{"compound": "thulium sulfide Tm3S2", "space_group": "P-3m1", "method": "r2SCAN", "unit cell volume [Å³]": 112.6, "number of atoms in the cell": 5}
{"compound": "B32 LiZn", "method": "optB86b-vdW", "unit cell volume [Å³]": 230.1, "number of formula units Z": 8, "volume per atom [Å³]": 14.38}
{"compound": "KCu2AsO4", "space_group": "I222", "method": "MACE-MPA-0 (machine-learned potential)", "unit cell volume [Å³]": 247.6, "number of atoms in the cell": 16}
{"compound": "MgSnBi2 intermetallic", "space_group": "P4/mmm", "method": "PET-OMat-S (machine-learned potential)", "unit cell volume (Z = 1) [Å³]": 114.5}
{"compound": "TiIrGe", "space_group": "P-6m2", "method": "MS-B86bl", "unit cell volume [Å³]": 44.62, "number of atoms in the cell": 3}
{"compound": "Fe2Mn intermetallic", "space_group": "P-3m1", "method": "TM", "unit cell volume [Å³]": 32.71, "number of formula units Z": 1}
{"compound": "β-InSe", "space_group": "P63/mmc", "method": "PET-OMat-S+D3(BJ) (machine-learned potential)", "unit cell volume [Å³]": 236.2, "number of formula units Z": 4, "volume per atom [Å³]": 29.53}
{"compound": "orthorhombic NaBF4", "method": "r2SCAN-L", "unit cell volume (24 atoms) [Å³]": 279.1}
{"compound": "SrYAgTeSe2", "space_group": "Cmcm", "method": "r2SCAN+rVV10", "unit cell volume (24 atoms) [Å³]": 665.5}
{"compound": "NbFe4Co intermetallic", "space_group": "F-43m", "method": "r2SCAN", "unit cell volume [Å³]": 302.4, "number of formula units Z": 4}
{"compound": "Cs2GeSi", "space_group": "P-42c", "method": "r2SCAN", "unit cell volume [Å³]": 2563, "number of formula units Z": 16}
{"compound": "ZrNbPd12Sb2", "space_group": "I4/mmm", "method": "PET-MAD-S 1.6 (machine-learned potential)", "unit cell volume [Å³]": 513.9, "number of formula units Z": 2}
{"compound": "BaMoP2O8", "space_group": "C2/m", "method": "MACE-MPA-0 (machine-learned potential)", "unit cell volume (24 atoms) [Å³]": 359.7}
{"compound": "C26H26Br2N2Se3", "space_group": "P-1", "method": "HSE06+D3(BJ)", "remark": "doubtful: the cell isn't fully relaxed", "unit cell volume (Z = 2) [Å³]": 1290}
{"compound": "CuZn2Al intermetallic", "space_group": "Pmm2", "method": "optB88-vdW", "unit cell volume (Z = 1) [Å³]": 56.96, "volume per atom [Å³]": 14.24}
{"compound": "potassium lithium nickel oxide KLiNi2O4", "space_group": "Cmcm", "method": "r2SCAN+U", "unit cell volume [Å³]": 319.7, "number of formula units Z": 4, "volume per atom [Å³]": 9.990}
{"compound": "CoNi2CuSn4 intermetallic", "space_group": "P3m1", "method": "r2SCAN+rVV10", "unit cell volume [Å³]": 136.6, "number of formula units Z": 1}
{"compound": "lanthanum copper cadmium arsenide LaCuCdAs2", "space_group": "P3m1", "method": "HSE06", "unit cell volume [Å³]": 116.5, "number of formula units Z": 1, "volume per atom [Å³]": 23.30}
{"compound": "CrW2CN2", "space_group": "Imm2", "method": "MACE-MPA-0 (machine-learned potential)", "remark": "not the ground state", "unit cell volume [Å³]": 115.6, "number of formula units Z": 2, "volume per atom [Å³]": 9.634}
{"compound": "Mg4Cd6SeS3Te6", "space_group": "C2", "method": "HSE06", "unit cell volume [Å³]": 1233, "number of formula units Z": 2, "volume per atom [Å³]": 30.82}
{"compound": "cadmium zinc tin nitride CdZn2Sn3N6", "space_group": "C2", "method": "r2SCAN+rVV10", "unit cell volume (Z = 4) [Å³]": 674.4}
{"compound": "InBPSb", "space_group": "Pmm2", "method": "PET-MAD-S 1.6 (machine-learned potential)", "unit cell volume [Å³]": 85.18, "number of formula units Z": 1, "volume per atom [Å³]": 21.29}
{"compound": "vacancy-ordered double perovskite Cs2SnBr6", "method": "PET-OMAD-S (machine-learned potential)", "unit cell volume [Å³]": 1260, "number of atoms in the cell": 36}
{"compound": "nickel titanium oxide NiTiO3", "space_group": "P1", "method": "r2SCAN+U", "unit cell volume (Z = 10) [Å³]": 507.5, "volume per atom [Å³]": 10.15}